HSE06+BSE run on MgPbP2O8 (C2/m) finished: binding energy of the lowest zero-momentum exciton = 0.749 eV
r²SCAN+rVV10 run on Ho6FeSb2 (No. 189) (remark: metallic, and in good metals electrons carry most of the heat) finished: Θ_D = 222 K, κ_min = 0.48 W/(m·K)
r²SCANh run on Hf11MoN16 (No. 3) finished: computed energy gap including spin-orbit interaction = 0.93 eV, mass density = 12.62 g/cc, decomposition energy ΔE_d (compound minus competing phases) = 137 meV/atom
DFT-r2SCAN run on Sc2Be3C3 (No. 194), (10-12) surface plane finished: workfunction = 3.2 eV